Simulation summary

compound & symmetry & functional & result \\
\hline
NbW$_2$Re & P4mm & PET-OMat-S (machine-learned potential) & volume of the conventional unit cell 65.50 Å³; number of atoms in the cell 4; volume per atom 16.37 Å³ \\
Hf$_4$CN$_3$ & Cmmm & PBEsol & volume of the conventional unit cell (16 atoms) 184.8 Å³ \\
scheelite-type LaAsO$_4$ & - & HSE06 & volume of the conventional unit cell (24 atoms) 318.7 Å³; volume per atom 13.28 Å³ \\
Li$_6$FeV$_3$(PO$_4$)$_6$ & P1 & r2SCAN+U & volume of the conventional unit cell (Z = 1) 445.6 Å³ \\